r²SCAN run on TiAg (Pmma) finished: volume of the unit cell = 68.57 Å³, number of formula units Z = 2
GGA-PBEsol run on SrPbZr2S6 (Pmm2) finished: volume of the unit cell = 249.4 Å³, number of formula units Z = 1
r²SCAN run on MgHf3Co4 (R-3m) finished: volume of the unit cell (hexagonal axes, 24 atoms) = 364.1 Å³
vdW-DF-cx run on TlPbTeCl (R3m) finished: volume of the unit cell (hexagonal axes, 12 atoms) = 398.1 Å³, volume per atom = 33.18 Å³
r²SCAN run on Na2Hf2Bi2O (I4/mmm) finished: volume of the unit cell = 327.9 Å³, number of atoms in the cell = 14
PET-OMat-S (machine-learned potential) run on Hf3TaC2N2 (R-3m) finished: volume of the unit cell (hexagonal axes, Z = 3) = 282.3 Å³, volume per atom = 11.76 Å³
r²SCAN run on BaBr2Cl4 (I422) finished: volume of the unit cell = 456.8 Å³, number of formula units Z = 2
BEEF-vdW run on Ba3CaPd (Cm) finished: volume of the unit cell (20 atoms) = 920.8 Å³
r2SCAN+D4 run on BPH3F5 (R3) finished: volume of the unit cell (hexagonal axes, Z = 3) = 319.5 Å³
HSE run on Tl3AsO4 (P6_3) finished: volume of the unit cell (Z = 2) = 380.6 Å³
GGA-PBEsol run on TiAlN2 (P4/mmm) finished: volume of the unit cell = 35.73 Å³, number of atoms in the cell = 4, volume per atom = 8.933 Å³
GGA-PBEsol run on CoFe2O4 (Imma) finished: volume of the unit cell (Z = 4) = 276.6 Å³, volume per atom = 9.880 Å³
r²SCAN run on Sc3IrCu (Cmcm) finished: volume of the unit cell = 373.8 Å³, number of atoms in the cell = 20, volume per atom = 18.69 Å³
r2SCAN+U run on Li3MnAl3O7 (R-3m) finished: volume of the unit cell (hexagonal axes) = 718.2 Å³, number of formula units Z = 6
MACE-MPA-0 (machine-learned potential) run on CeIr2B2C (I4/mmm) finished: volume of the unit cell (Z = 2) = 153.9 Å³
HSE run on Y2RuMg (P4/mmm) finished: volume of the unit cell = 96.78 Å³, number of atoms in the cell = 4